Calculated properties

Formula & Space group & Theory & Result \\
\hline
Cs$_2$AgYCl$_6$ (cesium silver yttrium chloride) & No. 225 & r2SCAN+rVV10 & unit-cell volume 1199 Å³; number of atoms in the cell 40; volume per atom 29.98 Å³ \\
Rh-Fe-Al compound Rh$_2$FeAl & No. 225 & r²SCAN & volume of the unit cell (Z = 4) 213.1 Å³ \\
Ca$_6$Bi$_2$O$_9$ (calcium bismuth oxide) & No. 3 & r²SCAN & unit-cell volume 265.0 Å³; number of atoms in the cell 17; volume per atom 15.59 Å³ \\
ordered Ba$_{0.5}$Sr$_{1.5}$Zn & No. 99 & r²SCAN & unit-cell volume 233.5 Å³; number of atoms in the cell 6 \\
Cr$_5$O$_{12}$ (chromium oxide) & No. 148 & r2SCAN+U & unit cell volume (hexagonal axes) 1491 Å³; number of atoms in the cell 102 \\
B2CS & I-42d & PBEsol & cell volume V 139.2 Å³; number of formula units Z 4 \\
orthorhombic bismuth trifluoride & - & r²SCAN & cell volume (16 atoms) 222.4 Å³ \\
Mg3Ag2 & I4/mmm & r²SCAN & cell volume V 187.4 Å³; number of formula units Z 2 \\
BaSc$_2$SnO$_6$ (barium scandium tin oxide) & No. 123 & r²SCAN & unit cell volume 136.5 Å³; number of atoms in the cell 10 \\
BaSrYTaO$_6$ & No. 82 & MACE-MPA-0 (machine-learned potential) & unit cell volume 301.8 Å³; number of formula units Z 2 \\
Pd-Sn compound Pd$_3$Sn & No. 225 & SevenNet-l3i5 (machine-learned potential) & volume of the unit cell 265.0 Å³; number of formula units Z 4 \\
MgTi2Cu3 & P4/mmm & PBEsol & volume of the conventional unit cell (6 atoms) 86.52 Å³ \\
ordered Ta$_{0.2}$Nb$_{0.8}$N & No. 166 & SevenNet-0 (machine-learned potential) & unit-cell volume (hexagonal axes) 334.6 Å³; number of atoms in the cell 30 \\
dibismuth trimolybdenum dodecaoxide & No. 14 & revPBE & unit cell volume (Z = 4) 1597 Å³ \\
YAgSnTe3 & P21/m & PBEsol & volume of the unit cell 348.6 Å³; number of atoms in the cell 12 \\
Pb$_2$SnSiO$_6$ & No. 148 & PBEsol & volume of the conventional unit cell (hexagonal axes) 349.9 Å³; number of atoms in the cell 30 \\
NbSiC2 & P3m1 & r²SCAN & cell volume V 246.0 Å³; number of atoms in the cell 20 \\
SrTi6O13 & P-1 & r2SCANh & cell volume 447.2 Å³; number of formula units Z 2 \\
In$_2$AlPSb$_2$ & No. 12 & PBE & conventional cell volume 641.5 Å³; number of formula units Z 4 \\
BaAl$_2$P$_2$ (barium aluminum phosphide) & No. 194 & MACE-MPA-0 (machine-learned potential) & cell volume 242.8 Å³; number of atoms in the cell 10 \\
Fe3Ti5O12 & P1 & r2SCAN+U & unit-cell volume (20 atoms) 212.8 Å³; volume per atom 10.64 Å³ \\
B19 WIr & - & r²SCAN & cell volume V 59.80 Å³; number of atoms in the cell 4 \\
DyCoSi3 & I4mm & r²SCAN & cell volume 153.8 Å³; number of atoms in the cell 10 \\
Hf$_2$Ta$_6$C$_7$ (hafnium tantalum carbide) & No. 212 & r²SCAN & volume of the conventional unit cell 730.2 Å³; number of atoms in the cell 60 \\
KRbLaBiSe$_4$ & No. 10 & WC & unit-cell volume 255.3 Å³; number of atoms in the cell 8 \\
HfSnO$_4$ (hafnium tin oxide) & No. 65 & PET-OMAD-S (machine-learned potential) & unit cell volume 147.6 Å³; number of formula units Z 2 \\
Sc$_3$UCo$_6$Ge$_2$ (scandium uranium cobalt germanide) & No. 156 & r²SCAN & cell volume V (12 atoms) 166.9 Å³ \\
BeZnGe$_2$N$_4$ & No. 82 & r²SCAN & unit cell volume (16 atoms) 164.4 Å³ \\
HfZr$_2$TiO$_8$ (hafnium zirconium titanium oxide) & No. 111 & WC & cell volume V 129.2 Å³; number of atoms in the cell 12; volume per atom 10.76 Å³ \\
Ti-Co-In compound Ti$_2$CoIn & No. 12 & PBEsol & unit cell volume (16 atoms) 260.9 Å³; volume per atom 16.30 Å³ \\
ordered InTe$_{0.25}$S$_{0.75}$ & No. 42 & PET-MAD-S 1.6 (machine-learned potential) & volume of the conventional unit cell 905.7 Å³; number of atoms in the cell 32; volume per atom 28.30 Å³ \\
Ba2MgS2Cl2 & I4/mmm & r2SCAN0 & volume of the unit cell (14 atoms) 386.5 Å³ \\